Computed values

r2SCAN meta-GGA gives Mg₃Al (space group Pm3̄m) a mass that the first step takes up as Al of 27.0 %.